First-principles data

compound & method & remark & result \\
\hline
I4/mmm Rb2HgO2(001) on Pa-3 RuS2(100) & r2SCAN+rVV10 & - & work of separation 0.30 J/m²; shortest distance across 3.40 Å; interface dipole -1.59 eV \\
Fm-3m ZrO2(111) on I4122 CdAs2(100) & r2SCAN+rVV10 & - & work of separation 0.44 J/m²; shortest distance across 2.34 Å; interface dipole -0.63 eV \\
Co(0001) in contact with SnO$_{2}$(110) & r2SCAN+rVV10 & this method failed a lab check: a work of adhesion's change between two substrates & work of separation 1.87 J/m²; work of adhesion (at most twice the metal's surface energy) 1.87 J/m²; contact angle 105 degrees \\
orthorhombic LaAsTe(001)/orthorhombic SrHfO$_{3}$(101) interface & r2SCAN+rVV10 & - & work of separation 1.42 J/m²; shortest distance across 2.54 Å; interface dipole 1.65 eV \\
cubic TiN(100)/rhombohedral BaGeF$_{6}$(11-20) interface & r2SCAN+rVV10 & this method failed a lab check: work of separation & work of separation 0.393 J/m² \\
hexagonal MoSe$_{2}$(0001)/trigonal La$_{2}$O$_{3}$(0001) interface & r2SCAN+rVV10 & - & work of separation 0.36 J/m²; shortest distance across 3.16 Å; interface dipole 0.05 eV \\
R-3m PtTe(0001) on P63/mmc Nb2GaC(0001) & r2SCAN+rVV10 & - & work of separation 2.53 J/m²; shortest distance across 2.69 Å; contact potential 0.09 eV \\
tetragonal Ti$_{5}$Si$_{4}$(001)/cubic HoAuSn(100) interface & r2SCAN+rVV10 & this method failed a lab check: work of separation & work of separation 2.88 J/m² \\